First-principles data

When the Au-Ag-In compound Au3Ag2In2 [#12] is calculated with PBEsol, the shortest distance between two atoms is 2.763 Å.